Computed values

1. NaZnAs (P4/nmm): PBEsol unit cell volume (Z = 2) 119.7 Å³, volume per atom 19.95 Å³
2. Ca$_{3}$TlBi$_{2}$ (#71): r2SCAN+rVV10 cell volume (12 atoms) 374.4 Å³
3. BaCu$_{2}$GaGe (#119): PET-MAD-S 1.6 (machine-learned potential) cell volume V (Z = 2) 205.9 Å³
4. Ti$_{4}$In$_{2}$N (#141): r2SCAN unit cell volume (28 atoms) 446.3 Å³
5. BaMgTe$_{2}$ (#123): HSE06 volume of the conventional unit cell (Z = 1) 145.3 Å³
6. H$_{2}$InI$_{3}$Br$_{2}$ (#1): PBEsol+D3(BJ) unit-cell volume 230.4 Å³, number of formula units Z 1
7. Ba$_{2}$PbNb$_{3}$O$_{9}$ (#123): PBEsol unit cell volume 201.1 Å³, number of formula units Z 1, volume per atom 13.40 Å³
8. BaAuSi (Pmma): PET-OMAD-S (machine-learned potential) volume of the unit cell (Z = 2) 157.2 Å³
9. AlGa$_{3}$Se$_{6}$ (#8): r2SCAN unit cell volume 561.6 Å³, number of atoms in the cell 20
10. HgCd$_{2}$SSe$_{2}$ (#44): HISS+SOC unit cell volume (Z = 2) 327.6 Å³
11. A15 Zr$_{3}$Sn: r2SCAN volume of the conventional unit cell 179.0 Å³, number of formula units Z 2
12. Ti$_{6}$GeSb (#200): OFR2 unit cell volume (8 atoms) 132.3 Å³, volume per atom 16.54 Å³
13. SrLa$_{2}$Al$_{2}$VO$_{9}$ (#139): HSE06 cell volume V (60 atoms) 657.0 Å³
14. Rb$_{2}$NbMnF$_{6}$ (#225): TPSSh unit cell volume (Z = 4) 648.2 Å³
15. ilmenite-type lithium metatantalate: SevenNet-0+D3(BJ) (machine-learned potential) cell volume (hexagonal axes) 333.4 Å³, number of formula units Z 6
16. LuYO$_{2}$(O$_{2}$) (#8): r2SCAN volume of the conventional unit cell (12 atoms) 150.0 Å³
17. BiSbSe$_{3}$ (#160): rev-vdW-DF2 unit-cell volume (hexagonal axes) 420.1 Å³, number of formula units Z 3
18. A15 Cr3Pt (Pm-3n): PBEsol cell volume V (Z = 2) 98.15 Å³, volume per atom 12.27 Å³
19. Ca2Nb2SnGe (Cmcm): SevenNet-l3i5 (machine-learned potential) volume of the unit cell 564.9 Å³, number of atoms in the cell 24
20. C$_{20}$H$_{28}$N$_{4}$NiO$_{14}$ (#2): r2SCAN+rVV10 unit cell volume (Z = 1) 572.9 Å³, volume per atom 8.550 Å³
21. LaWO5 (Cmmm): r2SCAN+rVV10 cell volume V 351.7 Å³, number of atoms in the cell 28
22. Nb$_{3}$Cu$_{2}$ (#139): SevenNet-0 (machine-learned potential) (remark: doubtful: it relaxed to a cell whose proportions differ from the given one's by over 8%) cell volume (Z = 2) 160.4 Å³
23. Y2ScIn3Se6 (C2/m): HSE06 volume of the conventional unit cell 663.7 Å³, number of formula units Z 2
24. W$_{2}$Ru$_{5}$Ni (#38): MACE-MPA-0 (machine-learned potential) conventional cell volume (16 atoms) 224.9 Å³
25. In$_{4}$Te$_{2}$SeS (#8): PET-OMat-S (machine-learned potential) unit cell volume 499.1 Å³, number of formula units Z 2
26. Y$_{2}$InSi (#38): PET-OMAD-S (machine-learned potential) volume of the conventional unit cell 193.3 Å³, number of formula units Z 2, volume per atom 24.17 Å³
27. Cs$_{2}$Sn(OH)$_{6}$ (#148): r2SCAN+rVV10 unit cell volume (hexagonal axes) 563.9 Å³, number of formula units Z 3
28. GeGa$_{2}$O$_{4}$ (#40): r2SCAN volume of the unit cell (28 atoms) 411.4 Å³
29. Ce$_{2}$GeNbN$_{5}$ (#36): r2SCAN conventional cell volume (Z = 4) 465.1 Å³
30. F5H2NTe (P2_1): r2SCAN+D3(BJ) volume of the conventional unit cell (18 atoms) 209.7 Å³, volume per atom 11.65 Å³
31. C$_{28}$H$_{24}$N$_{2}$O$_{4}$S$_{4}$ (#2): r2SCAN+rVV10 volume of the unit cell (62 atoms) 617.8 Å³, volume per atom 9.964 Å³
32. Al$_{4}$C$_{2}$SeS (#82): r2SCAN unit-cell volume 252.6 Å³, number of formula units Z 2